DFT results

Crystal & Space group & Method & Result \\
\hline
AsMg₆ & Pm, no. 6 & r2SCAN & heat of formation -0.23 eV per atom \\
CMoSiTi & Pmm2, no. 25 & PET-MAD-S 1.6 (machine-learned potential) & lowest zone-center optical phonon frequency (negative if imaginary) 94.23 cm⁻¹ \\